Computed values

According to phonons alone in r2SCAN, at 300 K, Ti3Zn4Al5 (Pmmm) (spin-orbit: if heavy) has a r2SCAN electron-phonon resistivity at 300 K, SOC-corrected where applicable of 9.01 uOhm cm and an electron MFP at 300 K (r²SCAN, incl. SOC correction if any) of 17.3 nm.
According to the Boltzmann equation for a metal (on r2SCAN's electron-phonon coupling, with PBEsol's spin-orbit correction), AlB2-type HfB<sub>2</sub> (No. 191) (spin-orbit: if heavy) has a r2SCAN electron-phonon resistivity at 300 K, SOC-corrected where applicable of 5.58 uOhm cm, a ρ<sub>ph</sub>(300 K) along the best-conducting direction (r2SCAN, SOC-corrected where applicable) of 5.28 uOhm cm, a resistivity anisotropy ρ<sub>max</sub>/ρ<sub>min</sub> (r2SCAN, with any spin-orbit correction) of 1.19, an electron MFP at 300 K (r²SCAN, incl. SOC correction if any) of 43.8 nm, a Drude relaxation time at 300 K (r2SCAN, with any spin-orbit correction) of 41.0 fs and an electrical resistivity of a square nanowire 8 nm wide at 300 K (r2SCAN, with any SOC correction) of 28.9 uOhm cm.